First-principles data

formula; symmetry; method; centre of the filled Ni d states [eV]
W3Ni3SiP2; P-62m; r2SCAN meta-GGA; -2.93